Computed values

When interstitial Al in T2-MgAl2C2 in P-3m1 is calculated with r2SCAN with HSE06 band edges (remark: further charges may be stable), the (3+/2+) level relative to the valence band maximum is 1.28 eV, the (3+/2+) level's depth below the conduction band minimum is 1.21 eV, the (2+/+) level relative to the valence band maximum is 1.97 eV, the (2+/+) level's depth below the conduction band minimum is 0.53 eV, the (+/0) level relative to the valence band maximum is 2.48 eV and the (+/0) level's depth below the conduction band minimum is 0.01 eV. When SnSi7N10 in Pc is calculated with DFT-HSE06, the computed electronic band gap is 3.76 eV. When Fe₁₄IrGe in Cmmm, #65 is calculated with DFT-r2SCAN, the formation energy per atom is -0.05 eV atom⁻¹. We ran DFT-r2SCAN on NbV₂B₆ in P6/mmm, #191 and found that its shear modulus G is 238 GPa and its elastic modulus is 563 GPa. When a substitutional N impurity at the Se site in TeSe₅ in C2, #5 (4c lattice site at (0.11, 0.61, 0.34) in reduced coordinates) is calculated with r2SCAN+rVV10 with HSE06 band edges, the (0/−) level relative to the valence band maximum is 0.45 eV and the (0/−) level's depth below the conduction band minimum is 0.93 eV. When ScRhAs in Pnma, #62 is calculated with DFT-r2SCAN, the n(Sc 3d) per atom summed over filled states is 1.9, the Sc 3d-band center vs. E_F (occupied states) is -2.40 eV, the n(Rh 4d) per atom summed over filled states is 8.3, the Rh 4d-band center vs. E_F (occupied states) is -2.86 eV, the n(As 4s) per atom summed over filled states is 1.5 and the As 4s-band center vs. E_F (occupied states) is -12.20 eV. When SrFeGe in P4/nmm, #129 is calculated with r2SCAN+rVV10, the average volume of strontium atoms by Bader partitioning is 20.9 Å³, the average volume of iron atoms by Bader partitioning is 15.1 Å³ and the average volume of germanium atoms by Bader partitioning is 31.1 Å³. We ran DFT-r2SCAN on Ag3Mn(IO3)6 in P-1 and found that its volume magnetization μ_0M is 0.11 T. When MgAl₂Se₄(0001) on an yttrium orthoaluminate (110) substrate is calculated with r2SCAN+rVV10 with HSE06 band edges, the VBO (MgAl₂Se₄ relative to YAlO₃) is 2.17 eV and the CBO (MgAl₂Se₄ relative to YAlO₃) is -3.23 eV. When a substitutional Sn impurity at the Sb site in cubic tripotassium antimonide in Fm3̄m, #225 (growth conditions most conducive to defect formation) is calculated with r2SCAN+rVV10 with HSE06 band edges, the E_form (E_F at midgap) is 0.48 eV. When a Si antisite on the Mg site in CaMgSi₂O₆ (calcium magnesium disilicate) in C2/c, #15 (growth conditions most conducive to defect formation) is calculated with r2SCAN with HSE06 band edges (remark: further charges may be stable), the E_form (E_F at midgap) is -0.22 eV. We ran DFT-r2SCAN on HfZrTiNi₄As₄ in Pm, #6 and found that its density of states at the Fermi level is 0.23 per eV per atom. When Nb₂MnSi₃ in P6₃/mmc, #194 is calculated with DFT-r2SCAN, the local magnetic moment on Mn is 1.23 Bohr magnetons. When LaNiSi in P2₁/c, #14 is calculated with DFT-r2SCAN, the density of states at the Fermi level is 0.71 per eV per atom. When CrRh₂Ir in P4/mmm, #123 is calculated with DFT-r2SCAN, the shear modulus G is 165 GPa, the elastic modulus is 408 GPa, the transverse contraction ratio is 0.23, the ρ_calc is 13.7 g/cm^3, the B is 254 GPa and the universal elastic anisotropy (A_U) is 0.34. When Ba₂Zn₂Sb₂O in P6₃/mmc, #194 is calculated with r2SCAN+rVV10, the root-mean-square displacement of barium along the c axis at 298 K is 0.101 angstrom, the root-mean-square displacement of barium perpendicular to the c axis at 298 K is 0.097 angstrom, the root-mean-square displacement of zinc along the c axis at 298 K is 0.095 angstrom, the root-mean-square displacement of zinc perpendicular to the c axis at 298 K is 0.102 angstrom, the root-mean-square displacement of antimony along the c axis at 298 K is 0.096 angstrom and the root-mean-square displacement of antimony perpendicular to the c axis at 298 K is 0.088 angstrom. We ran DFT-HSE06 on a substitutional Fe impurity at the Al site in paraelectric barium monoaluminate (dopant: Fe, 8.33%) and found that its a-axis length is 5.227 angstrom, its c-axis lattice parameter is 8.913 angstrom, its average nearest-neighbor distance at the 4-coordinate dopant site is 1.855 angstrom and its relative variation of the volume per atom is 0.951 %. When C₁₆H₁₄I₂N₂ in P2₁/c, #14 is calculated with r2SCAN+rVV10, the minimum C–H interatomic distance is 1.08 angstrom, the minimum C–N interatomic distance is 1.27 angstrom, the closest C–C contact distance is 1.38 angstrom and the minimum C–I interatomic distance is 2.12 angstrom. When Pt₂Au₂ZrO₅ in Pm, #6 is calculated with DFT-r2SCAN, the ρ_calc is 12.13 g/cm^3, the E_hull (compound itself excluded from the hull) is 78 meV per atom, the atomization energy per atom is 5.15 eV atom⁻¹ and the D(E_F) is 0.11 per eV per atom. We ran r2SCAN+rVV10 with HSE06 band edges on In on Zn's site in AgZnInTe3 in Cm (in the growth that favours it most) and found that its formation energy at the VBM for charge state +1 is -0.21 eV, its formation energy at the VBM for charge state 0 is 0.80 eV and its formation energy at the VBM for charge state -1 is 2.27 eV. We ran DFT-r2SCAN on the (100) surface of La3Ag4Si4 in Immm (ending in La3Ag4Si4 over La3Ag4Si4) and found that its E_surf is 1.37 J/m². When C8H24O12Si8 in R-3 is calculated with r2SCAN+rVV10, the formation energy per atom is -1.21 eV atom⁻¹. We ran DFT-r2SCAN on Y₄RuPt₃ in P4/mmm, #123 and found that its 4d-projected local density of states at the Fermi level per eV per yttrium atom is 0.39, its 4d-projected local density of states at the Fermi level per eV per ruthenium atom is 0.25 and its 5d-projected local density of states at the Fermi level per eV per platinum atom is 0.18. We ran r2SCAN+rVV10 with HSE06 band edges on a film of copper(111) on gallium nitride (112̄0) and found that its barrier height Φ_Bn is 1.37 eV. Measurements on Cu on GaN find a Schottky barrier for electrons of 1.35 eV (film, 5e+17 carriers per cm³, 298 K, sputtered Cu, corrected for ideality factor 1.2, I-V).